First-principles data

Y5Fe2Cu intermetallic (#140)
functional: DFT-r2SCAN
volume of the unit cell (32 atoms): 783.0 Å³
volume per atom: 24.47 Å³